DFT results

When RuPtInSb (space group Cm) is calculated with PBE, the conventional cell volume (Z = 4) is 315.4 Å³. When Ta5Fe (space group P4/mmm) is calculated with HSEsol, the unit cell volume (6 atoms) is 100.2 Å³. When Ti2RuO7 (space group Cm) is calculated with r2SCAN+rVV10, the unit cell volume (Z = 16) is 1755 Å³. We ran vdW-DF-cx on rocksalt TiC and found that its unit cell volume (8 atoms) is 80.24 Å³. We ran rev-vdW-DF2 on WSeS (space group R3m) and found that its volume of the unit cell (hexagonal axes, Z = 6) is 347.2 Å³ and its volume per atom is 19.29 Å³. When CeAg3Te3 (space group R-3) is calculated with r2SCAN+rVV10, the unit-cell volume (hexagonal axes, Z = 6) is 1186 Å³ and the volume per atom is 28.23 Å³. We ran r2SCAN+rVV10 on LiBiO3 (space group R-3) and found that its conventional cell volume (hexagonal axes) is 366.3 Å³ and its number of atoms in the cell is 30. We ran PBEsol on Be2TeSe (space group P-4m2) and found that its unit cell volume is 77.59 Å³, its number of formula units Z is 1 and its volume per atom is 19.40 Å³.